Ti5N4 (I4/mmm) by r2SCAN -> volume of the conventional unit cell (Z = 2) 187.2 Å³
Pt<sub>2</sub>CdMgO<sub>6</sub> (R3) by vdW-DF3-opt1 -> volume of the conventional unit cell (hexagonal axes) 336.1 Å³, number of formula units Z 3, volume per atom 11.20 Å³
Tl<sub>4</sub>LiF<sub>5</sub> (I4/m) by r2SCAN -> volume of the conventional unit cell (Z = 2) 364.2 Å³
NaVO<sub>3</sub> (sodium metavanadate) (Pbcn) by r2SCAN -> volume of the conventional unit cell (40 atoms) 558.4 Å³
Sn<sub>2</sub>Pb<sub>3</sub>S<sub>3</sub>Se<sub>2</sub> (R3m) by SevenNet-0 (machine-learned potential) -> volume of the conventional unit cell (hexagonal axes) 822.4 Å³, number of formula units Z 3, volume per atom 27.41 Å³
GaAlAu<sub>2</sub>Ge<sub>2</sub>Se<sub>8</sub> (C2) by PET-MAD-S 1.6 (machine-learned potential) -> volume of the conventional unit cell 696.8 Å³, number of atoms in the cell 28
MgCd4Te5 (I-4m2) by HSE06 -> volume of the conventional unit cell 699.8 Å³, number of atoms in the cell 20, volume per atom 34.99 Å³
TaW3Se8 (Imm2) by GFN1-xTB (tight binding) -> volume of the conventional unit cell 444.6 Å³, number of formula units Z 2
Ga<sub>2</sub>Au<sub>2</sub>Ba<sub>5</sub> (Cmce) by r2SCAN -> volume of the conventional unit cell (36 atoms) 1329 Å³
orthorhombic germanium monosulfide by LDA -> volume of the conventional unit cell (Z = 4) 152.8 Å³, volume per atom 19.11 Å³
SnCl<sub>3</sub>Br (Pmn2<sub>1</sub>) by PET-MAD-S 1.6+D3(BJ) (machine-learned potential) -> volume of the conventional unit cell (10 atoms) 326.3 Å³, volume per atom 32.63 Å³
HgBaSe<sub>2</sub> (Pmc2<sub>1</sub>) by r2SCANh -> volume of the conventional unit cell (16 atoms) 507.7 Å³, volume per atom 31.73 Å³